First-principles data

rock-salt strontium sulfide (No. 225) by r2SCAN → unit cell volume 221.1 Å³, number of atoms in the cell 8, volume per atom 27.64 Å³